Simulation summary

[r²SCAN] AlB5N3P3 [Cm]: unit cell volume (24 atoms) = 225.5 Å³
[r²SCAN] CdAgAcSe3 [Cmcm]: volume of the conventional unit cell = 629.8 Å³, number of formula units Z = 4
[PBE] Zr4Al2CO [P-3m1]: unit cell volume (8 atoms) = 134.8 Å³
[r²SCAN] NiCuK2F6 [I4/mmm]: conventional cell volume = 258.4 Å³, number of atoms in the cell = 20, volume per atom = 12.92 Å³
[r²SCAN] Hf3GeO8 [Cmmm]: unit-cell volume = 246.3 Å³, number of atoms in the cell = 24, volume per atom = 10.26 Å³
[HSE06] AlHg2AgS4 [I-42m]: volume of the unit cell = 377.8 Å³, number of formula units Z = 2
[PBEsol] BPS4 [I-4]: cell volume V (12 atoms) = 222.0 Å³
[r²SCAN] Ta3Sr2KO10 [P4/mmm]: volume of the conventional unit cell (Z = 1) = 233.9 Å³
[r²SCAN] Y2RuPtC [P4/mmm]: unit-cell volume (5 atoms) = 92.55 Å³
[HSE06+D3(BJ)] ordered Mo0.75W0.25Te2 [Pm]: conventional cell volume (12 atoms) = 279.9 Å³
[r²SCAN] CoFeTiGe [F-43m]: cell volume V (Z = 4) = 195.7 Å³
[PBEsol] HgMg3S2Te2 [Cm]: cell volume V = 447.4 Å³, number of atoms in the cell = 16